DFT results

HSE06+D3(BJ) run on YbOBr (ytterbium oxybromide) (P4/nmm), 2D slab, 3-layer (remark: 4f levels left out) finished: surface ionization energy = 8.04 eV
r2SCAN+U run on Sr₂PbV₂O₈ (R3m), (112̄0)-oriented surface finished: surface ionization energy = 6.57 eV
r2SCAN run on CoSc(BO₃)₂ (R3̄), (101̄4)-oriented surface, NSP calculation finished: surface ionization energy = 6.52 eV
HSE06 run on Ca2Sb2O7 (Imma), (110) surface, ending in half a plane of O over O and 2 O, from the bulk band edges finished: surface ionization energy = 8.00 eV
HSE06 run on CsSnSe₃ (P1̄), (111̄)-oriented surface, Se termination above Se and SnSe, from the bulk band edges finished: surface ionization energy = 6.04 eV
HSE06 run on Cs₂NaAl₃F₁₂ (R3̄m), (011̄2)-oriented surface, Cs termination above 2 F, from the bulk band edges finished: surface ionization energy = 9.16 eV
r2SCAN run on Mg₂NiTa₂O₈ (C2/c), (100)-oriented surface finished: surface ionization energy = 5.21 eV
HSE06 run on C₁₀H₈O₆Zn (C2/c), (111)-oriented surface, H (out of HC₂) termination above H (out of H₂C₂), HC (out of ZnHCO₃), H, H, HO, C, ZnO₃ (out of ZnHCO₃), HC₂ (out of H₂C₂), 2 C (out of HC₂) and HO₂, from the bulk band edges finished: surface ionization energy = 5.84 eV
r2SCAN+U run on Bi2CoMnO6 (C2/c), (111) surface, ending in O (out of Bi2O2) over Bi2O (out of Bi2O2) and O, from the bulk band edges finished: surface ionization energy = 5.13 eV
r2SCAN+U run on BaCo₄InO₇ (P1), (010)-oriented surface, Co termination above O and BaCoInO, from the bulk band edges finished: surface ionization energy = 4.10 eV
HSE06 run on LiAsO₃ (lithium metaarsenate) (C2/c), (110)-oriented surface, O (out of AsO₂) termination above AsO (out of AsO₂) and O, from the bulk band edges finished: surface ionization energy = 11.00 eV
r2SCAN run on BaMgSnAs₂ (Cmc2₁), (100)-oriented surface, 9.1 Å thick finished: surface ionization energy = 3.19 eV
r2SCAN run on La₂Be₂O₅ (lanthanum beryllate) (C2/c), (111̄)-oriented surface finished: surface ionization energy = 4.96 eV
r2SCAN run on HfTi₂Pd₄Sb₄ (I4̄2m), (101)-oriented surface, Pd termination above TiSb, from the bulk band edges finished: surface ionization energy = 4.43 eV
r2SCAN run on Ba₈Al₁₀O₅(BO₃)₁₂ (P1̄), (101)-oriented surface, 2 Al (out of Al₂O₃B₃) termination above 2 O (out of O₃B), 2 O, OB (out of O₃B), O₃B₃ (out of Al₂O₃B₃) and O, from the bulk band edges finished: surface ionization energy = 7.15 eV
HSE06 run on fergusonite LuNbO4 (C2/c), (110) surface, 9.3 Å film finished: surface ionization energy = 6.46 eV
HSE06 run on Sr2CaIn2As4 (C2/m), (010) surface, 8.5 Å film finished: surface ionization energy = 3.81 eV
r2SCAN run on Ba₃CaBi₂O₉ (P3̄m1), (101̄0)-oriented surface, half a plane of O termination above BaBiO, 2 O and BaCaO, from the bulk band edges finished: surface ionization energy = 5.28 eV
r2SCAN+U run on SnMoF₅ (C2/c), (010)-oriented surface, Sn termination above 2 F, F, 2 F and 2 Mo, from the bulk band edges finished: surface ionization energy = 5.31 eV
r2SCAN run on NaAg3HfTe4 (P-43m), (100) surface finished: surface ionization energy = 4.39 eV
HISS run on BeZnTe₂ (Cm), (010)-oriented surface, 6.2 Å thick finished: surface ionization energy = 6.09 eV
r2SCAN+U run on Ba₂FeTaO₆ (barium iron tantalate) (P4/mmm), (100)-oriented surface finished: surface ionization energy = 5.13 eV
HISS run on Mn₂NiO₈ (P3̄), 2D slab, 3-layer finished: surface ionization energy = 9.41 eV
r2SCAN+rVV10 run on AgInSeS (I212121), (110) surface, ending in AgInSe2 over S, from the bulk band edges finished: surface ionization energy = 5.75 eV
HSE06 run on Ge₄Te₃Se (P2/c), (001)-oriented surface, 2 Ge termination above Te₃Se, from the bulk band edges finished: surface ionization energy = 4.31 eV
r2SCAN run on GaIrS (Pmn2₁), (011)-oriented surface, S termination above Ir, from the bulk band edges finished: surface ionization energy = 5.53 eV
HSE06 run on anti-PbCl2-type rubidium telluride, (110)-oriented surface, 9.4 Å thick finished: surface ionization energy = 3.55 eV; vs measured: Rb2Te (phase not stated): surface ionisation energy 3.7 eV (photoemission threshold)
HSE06 run on Mg₂Te₃O₈ (C2/c), (100)-oriented surface, half a plane of O termination above half a plane of Te, half a plane of O and O, from the bulk band edges finished: surface ionization energy = 6.62 eV
HSE06 run on Pb2CdSe3 (P-3m1), (10-10) surface, 7.3 Å film finished: surface ionization energy = 5.22 eV
r2SCAN+rVV10 run on Y2MnSe4 (Fd-3m), (110) surface, ending in half a plane of YSe2 over YMnSe2, from the bulk band edges finished: surface ionization energy = 6.28 eV
r2SCAN run on NaGe₃P₃ (Pmc2₁), (010)-oriented surface, NaP termination above Ge, from the bulk band edges finished: surface ionization energy = 4.65 eV
optB86b-vdW run on InRhBr₆ (C2), 2D slab, 1-layer finished: surface ionization energy = 6.64 eV